According to r²SCAN, the Ta-Au compound TaAu<sub>3</sub> (space group P4/mmm) has a current spin polarization (I<sub>maj</sub> − I<sub>min</sub>)/(I<sub>maj</sub> + I<sub>min</sub>) of 0.00 %, a minimum plasma energy ħω_p over all directions of 5.15 eV, an intraband plasma frequency maximised over crystal directions of 7.16 eV, a product of bulk resistivity and electron mean free path of 9.1 10⁻¹⁶ Ω m², a best-axis ρλ product of 7.7 10⁻¹⁶ Ω m² and a resistivity × electron MFP, worst axis of 14.0 10⁻¹⁶ Ω m². At the r²SCAN level, Ba on Hf's site next to Ba on Hf's site in monoclinic HfO2 (space group P21/c) shows a metastable acceptor level (0/1-) above E<sub>v</sub> of 1.35 eV and a metastable transition level (3-/4-) above E<sub>v</sub> of 1.10 eV. According to r²SCAN, the La-Co compound LaCo<sub>5</sub> (space group Imma) has a ⟨V<sub>Bader</sub>⟩(La) of 19.6 Å3 and a ⟨V<sub>Bader</sub>⟩(Co) of 13.7 Å3. According to r²SCAN, scandium gallium nitride (ScGa<sub>7</sub>N<sub>8</sub>) (space group Cm) has a Sc 3d orbital occupancy per atom of 1.4, a Sc 3d-band center vs. VBM (occupied states) of -2.20 eV, a Ga 4s orbital occupancy per atom of 0.8, a Ga 4s-band center vs. VBM (occupied states) of -7.04 eV, a Ga 4p orbital occupancy per atom of 1.0 and a Ga 4p-band center vs. VBM (occupied states) of -3.23 eV.